Compound & Space group & Method & Result & experimental value \\
\hline
Li2PbGeTe4 & Cm, #8 & r²SCAN+rVV10 shifted to the HSE06 gap & refractive index at 589 nm normal to the ab plane 3.83; index of refraction along a at a wavelength of 589 nm 4.04; refractive index for 589 nm light polarised parallel to the b-axis 4.33 & - \\
Cs2AuH & Cmcm & r²SCAN+rVV10 shifted to the HSE06 gap & index of refraction along a at a wavelength of 589 nm 2.22; refractive index for 589 nm light polarised parallel to the b-axis 2.60; refractive index at 589 nm for light polarized along c 2.56 & - \\
NaLi2VF6 & R3 & r²SCAN+U shifted to the HSE06 gap & refractive index at 589 nm (E ⊥ c) 1.45; refractive index at 589 nm for light polarized along c 1.44 & - \\
FeAl2Br8 & C2/m & r²SCAN+U+rVV10 shifted to the HSE06 gap & refractive index for 589 nm light polarised parallel to the b-axis 1.83; refractive index at 22° from [001] at a wavelength of 589 nm 1.89; refractive index at 589 nm in a direction 19° from the a axis 1.89 & - \\
KSnAsS5 & Pbam, #55 & r²SCAN+rVV10 shifted to the HSE06 gap & index of refraction along a at a wavelength of 589 nm 2.58; refractive index for 589 nm light polarised parallel to the b-axis 2.60; refractive index at 589 nm for light polarized along c 2.58 & - \\
C15H12ClN3O4 & Cc, #9 & r²SCAN+rVV10 shifted to the HSE06 gap & refractive index at 589 nm in a direction 31° from the a axis 1.57; refractive index at 24° from [001] at a wavelength of 589 nm 2.12; refractive index for 589 nm light polarised parallel to the b-axis 2.31 & - \\
monoclinic Cd(OH)2 & - & r²SCAN shifted to the HSE06 gap & RI (589 nm, ⊥ bc plane) 1.76; refractive index for 589 nm light polarised parallel to the b-axis 1.77; refractive index at 589 nm for light polarized along c 1.78 & Cd(OH)2 (P-3m1): refractive index 1.802 (at 589 nm, in the basal plane), refractive index 1.7 (at 589 nm, along c) \\
CeBi2NpO8 & P-1, #2 & r²SCAN shifted to the HSE06 gap & refractive index at 589 nm in a direction 49° from the a axis 2.63; real part of the refractive index at 589 nm with the electric field 46° off the b axis 2.86; refractive index at 589 nm in a direction 41° from the a axis 3.48 & - \\